{"compound": "Y2VAsO8", "space_group": "I-4m2", "method": "PET-OMat-S (machine-learned potential)", "polycrystalline shear wave velocity [km s⁻¹]": 3.412, "Debye temperature from elastic wave velocities [K]": 476.0}
{"compound": "Ta2Ti3CN4", "space_group": "P3m1, trigonal", "method": "DFT-PBEsol", "polycrystalline shear wave velocity [km s⁻¹]": 3.674, "Debye temperature from elastic wave velocities [K]": 564.5}